First-principles data

Q: What does hybrid DFT (HSE06) give for a Nb(Hf) center in a-Hf16.67Si16.67O66.67 (remark: this method failed its lab check; a learned potential made the glass)?
A: The standard deviation of the (+1/0) trap level above EV among sites is 0.28 eV and the standard deviation of the (0/-1) trap level above EV among sites is 0.30 eV.

Q: What does r2SCAN+rVV10 give for P4/mmm TiAlN2(001) [rock salt (100)] on P4mm BaTiO3(100)?
A: The shortest interfacial contact distance is 1.97 angstrom and the interface dipole potential step ΔV is -2.79 eV.

Task: estimate the DFT (r2SCAN) result for SrBiCuS3 [Pnma, orthorhombic].
Answer: hole mass along the b-axis 1.0 mₑ, hole effective mass along a 2.2 mₑ and hole effective mass along c 4.1 mₑ

Q: What does r2SCAN shifted to the HSE06 gap give for La2AgS4 [P21/c, monoclinic]?
A: The static index of refraction (electronic only) is 2.63, the ε_inf is 6.93, the 589 nm refractive index is 2.83, the optical birefringence (λ → ∞) is 0.055, the birefringence (λ = 589 nm) is 0.056 and the Abbe number (νd) is 9.6.

Task: estimate the r2SCAN with HSE06 band edges result for an Al(Si) center in thortveitite-type In2Si2O7 (optimal growth conditions for forming the defect) (remark: further charges may be stable).
Answer: formation energy at the VBM for charge state 0 2.20 eV and formation energy at the VBM for charge state -1 3.60 eV

Q: What does r2SCAN+rVV10 shifted to the HSE06 gap give for Sc2PuBr6 [C2/m, monoclinic]?
A: The calculated absorption onset relative to the band gap is 0.07 eV, the direct absorption onset at α = 10 μm⁻¹ is 1.30 eV, the direct optical absorption coefficient α at λ = 589 nm is 31 per μm and the theoretical maximum power conversion efficiency of a 0.5 μm thick solar cell from direct absorption is 17.3 %.

Task: estimate the DFT (r2SCAN) result for FeCuAl [P4/nmm, tetragonal].
Answer: fractional change in magnetic moment per fractional change in volume 1.07 and inverse volume compressibility 138 GPa

Q: What does DFT (r2SCAN) give for Mg3Pt4In [I4/mmm, tetragonal]?
A: The interband part of Im ε(ω) at a photon energy of 3 eV is 12 and the interband part of Im ε(ω) at a photon energy of 5 eV is 5.9.

As measured, Al3BC3 (phase not stated) has a density of 2.58 g/cm³ (ceramic).
Q: What does DFT (r2SCAN) give for Al3BC3 [Imm2, orthorhombic]?
A: The mass density is 2.97 g/cc, the energy above the convex hull of competing phases is 216 meV/atom and the cohesive energy is 5.69 eV atom⁻¹.

Q: What does DFT (r2SCAN) give for FePt9In2 [P4/mmm, tetragonal]?
A: The volume magnetization μ0M is 0.32 T and the Fermi-level spin polarization is 6 %.

Q: What does DFT (r2SCAN) give for Pd3ZnSb [P21/m, monoclinic]?
A: The calculated E_gap with SO coupling is 0.00 eV.

Task: estimate the DFT (LDA) result for FeRhAl2 [P4/mmm, tetragonal] (at the lattice parameters of FeCoAl2).
Answer: net magnetization 0.06 μB per atom